Simulation summary

According to MACE-MPA-0 (machine-learned potential), RhNa$_2$CsCl$_6$ in R$\bar{3}$ has a cell volume (hexagonal axes, 30 atoms) of 971.8 Å³.
According to DFT (PBEsol), Ag$_3$Ti in Pm$\bar{3}$m has a cell volume (4 atoms) of 67.94 Å³ and a volume per atom of 16.99 Å³.
At the DFT-LDA level, GeGa$_2$Te$_4$ in I$\bar{4}$m2 shows a cell volume of 367.9 Å³ and a number of formula units Z of 2.
At the hybrid DFT (HSE06) level, Be2Hf in Cmmm shows a cell volume (6 atoms) of 78.62 Å³ and a volume per atom of 13.10 Å³.
At the SevenNet-0 (machine-learned potential) level, NbHf$_4$C$_5$ in R$\bar{3}$m shows a cell volume (hexagonal axes, 30 atoms) of 369.6 Å³.
According to DFT (PBEsol), NaBrF$_2$ in P6$_3$/mmc has a cell volume of 145.5 Å³ and a number of formula units Z of 2.
At the DFT (r2SCAN) level, Rh$_2$TlNa$_3$O$_6$ in C2/m shows a cell volume (Z = 2) of 279.8 Å³.
According to DFT (PBEsol), Al$_2$ZrHf$_3$ in P$\bar{3}$m1 has a cell volume of 116.8 Å³ and a number of atoms in the cell of 6.
At the rev-vdW-DF2 level, HfP$_2$ (hafnium diphosphide) in P6/mmm shows a cell volume of 48.48 Å³, a number of atoms in the cell of 3 and a volume per atom of 16.16 Å³.
At the DFT (r2SCAN) level, BiMg14Sn in Amm2 shows a cell volume (Z = 2) of 743.0 Å³.
According to DFT (r2SCAN), MoAsP in Cmc2$_1$ has a cell volume (Z = 4) of 190.1 Å³ and a volume per atom of 15.84 Å³.
According to PET-MAD-S 1.6 (machine-learned potential), BiCsSeTe in Pmm2 has a cell volume of 202.6 Å³ and a number of formula units Z of 1.
According to EAM (force field), NiAgCo$_2$ in P4/mmm has a cell volume of 51.49 Å³ and a number of formula units Z of 1.
According to DFT (r2SCAN), Mg2PtAg in P4/mmm has a cell volume of 67.17 Å³ and a number of atoms in the cell of 4.
According to DFT (r2SCAN), CsTh3S4 in R-3m has a cell volume (hexagonal axes) of 643.4 Å³, a number of atoms in the cell of 24 and a volume per atom of 26.81 Å³.
According to rSCAN, NbSn2 in I4/mcm has a cell volume of 270.0 Å³ and a number of formula units Z of 4.
According to DFT (r2SCAN), MoZr$_2$N in P6$_3$/mmc has a cell volume (8 atoms) of 127.7 Å³ and a volume per atom of 15.96 Å³.
According to DFT (r2SCAN), Sn2CGe in Cm has a cell volume (24 atoms) of 522.0 Å³.
According to r²SCAN+D4, ZnBr$_2$ (zinc bromide) in R$\bar{3}$m has a cell volume (hexagonal axes, 9 atoms) of 228.5 Å³.
At the PET-OMat-S+D3(BJ) (machine-learned potential) level, TeSbBr in P3m1 shows a cell volume (3 atoms) of 97.19 Å³.
At the DFT-LDA level, GaP in P-6m2 shows a cell volume of 33.59 Å³ and a number of formula units Z of 1.
At the hybrid DFT (HSE06) level, Ni$_5$Ge in P2/m (remark: doubtful: the cells may be in different spin or electronic states, so their differences needn't come from the stated change) shows a cell volume of 67.38 Å³ and a number of formula units Z of 1.
At the r²SCAN+U level, NiZnSrO$_3$ in P4/mmm shows a cell volume of 164.3 Å³ and a number of formula units Z of 2.
At the r²SCAN+D4 level, AlOCl (aluminum oxychloride) in Pmmn shows a cell volume (6 atoms) of 89.04 Å³.
At the DFT-LDA level, NiPtZr$_2$Si$_4$ in Pm shows a cell volume (Z = 1) of 124.9 Å³.
At the optB88-vdW level, MoWSeTe$_3$ in Imm2 shows a cell volume of 623.2 Å³ and a number of formula units Z of 4.
At the DFT (r2SCAN) level, Cs2NbF6 in Cmcm shows a cell volume (Z = 4) of 695.5 Å³.
At the r²SCAN+rVV10 level, Sr$_3$Si$_2$As$_4$ in C2/c shows a cell volume (36 atoms) of 962.3 Å³.
At the DFT (PBEsol) level, Ga$_2$SbAs in R3m shows a cell volume (hexagonal axes) of 615.4 Å³ and a number of formula units Z of 6.
According to DFT (r2SCAN), B2 GaNi in Pm$\bar{3}$m has a cell volume of 23.84 Å³ and a number of atoms in the cell of 2.
At the DFT (r2SCAN) level, Al$_2$InSb$_3$ in I$\bar{4}$m2 shows a cell volume (12 atoms) of 375.8 Å³ and a volume per atom of 31.31 Å³.
At the DFT (r2SCAN) level, FeZr$_3$Sc in Pnma shows a cell volume (20 atoms) of 427.2 Å³ and a volume per atom of 21.36 Å³.